First-principles data

Ag4Au5Cu in No. 10 by PBEsol → volume of the conventional unit cell (10 atoms) 163.0 Å³
Mn3Sn in No. 194 by r2SCAN0 → volume of the conventional unit cell 151.1 Å³, number of formula units Z 2
Ni6In2C in No. 225 by r2SCAN → volume of the conventional unit cell (36 atoms) 425.2 Å³
BaSr2F8 in No. 8 by r2SCAN → volume of the conventional unit cell 351.6 Å³, number of formula units Z 2
ScHfIr2 in Fm-3m by PBEsol → volume of the conventional unit cell (16 atoms) 267.6 Å³
Rb4PbU3O12 in Im-3m by r2SCAN → volume of the conventional unit cell (Z = 2) 678.4 Å³
Ta2Cu2Si2AsP in No. 99 by HISS+SOC → volume of the conventional unit cell (8 atoms) 115.1 Å³
D022 VNi3 by B3LYP → volume of the conventional unit cell 89.52 Å³, number of atoms in the cell 8
YAuAgMg in No. 216 by PBEsol → volume of the conventional unit cell 322.7 Å³, number of atoms in the cell 16
Ca2Pt9In2Ga6 in No. 166 by r2SCAN → volume of the conventional unit cell (hexagonal axes, Z = 3) 990.1 Å³
Heusler VFe2Al by PBEsol → volume of the conventional unit cell (Z = 4) 179.4 Å³
La2PdO4 in No. 64 by r2SCAN → volume of the conventional unit cell 422.5 Å³, number of formula units Z 4
Ag3Cu3Sn2 in No. 6 by PET-OMAD-S (machine-learned potential) → volume of the conventional unit cell (Z = 1) 128.6 Å³
Ca2MnN3 in P-1 by PET-OMat-S (machine-learned potential) → volume of the conventional unit cell 162.4 Å³, number of formula units Z 2
CeNi in No. 63 by HSE06 → volume of the conventional unit cell (Z = 4) 159.4 Å³
Cu2ZnTiS2Se2 in No. 1 by PET-OMat-S (machine-learned potential) → volume of the conventional unit cell 166.5 Å³, number of atoms in the cell 8